Computed values

* alpha-silver gallium oxide: PBEsol lowest ω_opt(Γ) (< 0 if imaginary) 84.14 1/cm, directionally averaged lattice thermal conductivity κL at 300 K 24.02 W/(m K), κph(300 K) perpendicular to the c axis 20.24 W/(m K), κL along the c axis at 300 K 31.57 W/(m K), κl,avg (300 K, no isotope scattering) 24.35 W/(m K)
* tetragonal KZn4Sb3 in P4/mmm: MACE-MPA-0 (machine-learned potential) lowest ω_opt(Γ) (< 0 if imaginary) -31.32 1/cm
* hexagonal ScTa5 in P-62m: PET-MAD-S 1.6 (machine-learned potential) lowest ω_opt(Γ) (< 0 if imaginary) 33.42 1/cm
* tetragonal In4P2BiSb in P-4m2: AM05 lowest ω_opt(Γ) (< 0 if imaginary) 27.06 1/cm
* tetragonal Ti4CoCu3 in P4mm: PBEsol lowest ω_opt(Γ) (< 0 if imaginary) 53.25 1/cm
* tetragonal Be2ZnHgS4 in P-42m, (001) biaxial strain, ε = -0.5%: PET-OMAD-S (machine-learned potential) lowest ω_opt(Γ) (< 0 if imaginary) 67.97 1/cm
* orthorhombic Sr2MnO3 in Immm, +1% uniaxial deformation along [010]: SevenNet-0 (machine-learned potential) lowest ω_opt(Γ) (< 0 if imaginary) 75.12 1/cm
* trigonal SrEuCu2As2 in P-3m1: PET-OMat-S (machine-learned potential) lowest ω_opt(Γ) (< 0 if imaginary) 80.32 1/cm
* Ni2Cu3 in C2/m: HSE06 lowest ω_opt(Γ) (< 0 if imaginary) 166.6 1/cm
* orthorhombic CaAg3Ga2 in Cmmm, (001) biaxial strain, ε = -1%: r2SCAN lowest ω_opt(Γ) (< 0 if imaginary) 52.50 1/cm
* MoS2 in P42/mnm: HSE06 lowest ω_opt(Γ) (< 0 if imaginary) -56.73 1/cm
* tetragonal Na3BiS4 in I-42m: HSE06 lowest ω_opt(Γ) (< 0 if imaginary) 66.92 1/cm
* monoclinic SiO2 (silica) in C2, (010) biaxial strain, ε = -2.4%: LDA lowest ω_opt(Γ) (< 0 if imaginary) 35.75 1/cm
* cubic MnIrCoGe in F-43m, under 6 GPa: PBEsol lowest ω_opt(Γ) (< 0 if imaginary) 191.3 1/cm
* CaTi2Ir2 in I4/mmm: MACE-MPA-0 (machine-learned potential) lowest ω_opt(Γ) (< 0 if imaginary) 91.35 1/cm
* orthorhombic TiLiB in Cmcm: r2SCAN lowest ω_opt(Γ) (< 0 if imaginary) 208.3 1/cm